Calculated properties

Formula & Space group & Case & Functional & Remark & Result \\
\hline
CoIrAl & F-43m & spins parallel & DFT-PBEsol & - & density of electronic states g(E) within roughly 0.4 eV on either side of the Fermi level 0.765 states/eV per atom; spin polarisation near the Fermi level -58.14 %; largest atomic spin magnetic moment 1.764 μ_B \\
Na$_{2}$InPaTe$_{4}$ & No. 10 & - & r2SCAN+rVV10 & - & average net Bader charge per Na atom 0.85 e; average net Bader charge per In atom 0.71 e; average net Bader charge per Pa atom 1.87 e; average net Bader charge per Te atom -1.07 e \\
LaPt$_{4}$GaAl$_{2}$ & No. 166 & - & DFT-r2SCAN & - & NN Pt–Al separation 2.53 angstrom; NN Pt–Ga separation 2.53 angstrom; NN La–Pt separation 3.16 angstrom \\
SrAgFe$_{2}$Cl$_{8}$ & No. 12 & - & r2SCAN+U+rVV10 shifted to the HSE06 gap & - & calculated onset–gap separation (E$_{onset}$ − E$_{gap}$) 0.43 eV; direct-transition absorption onset at α = 10 × 10⁴ cm⁻¹ 1.97 eV; ideal solar conversion efficiency of a 0.5 micron thick PV cell without phonon-assisted absorption 22.2 % \\
NaAgTcF$_{6}$ & No. 163 & - & DFT-r2SCAN & - & ab-plane hole mass 19 m_e; effective mass of holes in the c direction 12 m_e \\
Ba$_{4}$Mg$_{2}$RhCu & No. 187 & - & r2SCAN+rVV10 & - & Rh-site V$_{zz}$ 3.48 ×10²¹ V/m²; EFG asymmetry parameter η at the Rh site 0.00; Cu-site V$_{zz}$ 1.94 ×10²¹ V/m²; EFG asymmetry parameter η at the Cu site 0.00; magnitude of e²qQ/h at the Cu site 10.3 MHz; highest ν$_{NQR}$(Cu) 5.16 MHz \\
BeO & F-43m & at 300 K & DFT-r2SCAN & - & ω at 50% κ$_{ph}$ accumulation 385 cm⁻¹; ω at 90% κ$_{ph}$ accumulation 559 cm⁻¹ \\
GaAl$_{6}$N$_{3}$P$_{4}$ & No. 160 & - & DFT-HSE06 & doubtful: the gap is so narrow that the bands may be inverted & effective mass of electrons 0.20 m_e \\
Co$_{2}$ZrSn & No. 194 & - & DFT-r2SCAN & - & mean atoms-in-molecules (AIM) basin volume for Co 15.2 Å³; mean atoms-in-molecules (AIM) basin volume for Zr 14.0 Å³; mean atoms-in-molecules (AIM) basin volume for Sn 20.6 Å³ \\
PaCuPO & No. 129 & - & DFT-r2SCAN & - & reflectance at 450 nm 45 %; reflectance at 550 nm 47 %; reflectance at 633 nm 43 %; reflectance at 650 nm 42 % \\
Ti$_{2}$CoPt$_{2}$CuAl$_{2}$ & No. 115 & - & DFT-r2SCAN & - & Al-site V$_{zz}$ 0.39 ×10²¹ V/m²; EFG asymmetry parameter η at the Al site 0.40; magnitude of e²qQ/h at the Al site 1.39 MHz; highest ν$_{NQR}$(Al) 0.404 MHz \\
RuBe$_{8}$Ge$_{7}$P$_{16}$ (101) surface & No. 81 & - & DFT-r2SCAN & may be polar & γ$_{surf}$ 1.2 J/m2 \\
RaY2Si2S8 & Cc & - & DFT-r2SCAN & - & E above hull 6 meV/atom; cohesive energy of the solid 4.97 eV per atom; calculated density 3.76 g/cm3; E$_{form}$ (SOC) -1.684 eV per atom \\
monolayer HfSe2 on NbC(100) & - & - & r2SCAN+rVV10 with HSE06 band edges & this method failed a lab check: a barrier's change between two contacts, against spectra & φ$_{Bn}$ 0.199 eV; φ$_{Bp}$ 0.937 eV \\
ScGa$_{3}$N$_{4}$ & No. 8 & - & r2SCAN with HSE06 band edges & - & p-type pinning energy E$_{pin}$(p) − E$_{VBM}$ 0.87 eV; n-type doping limit (E$_{CBM}$ − E$_{F}$) -0.89 eV \\
BaRhSbO$_{6}$ & No. 149 & - & DFT-r2SCAN & - & E above hull 50 meV/atom; cohesive energy of the solid 4.67 eV per atom; calculated density 5.48 g/cm3; E$_{form}$ (SOC) -1.663 eV per atom \\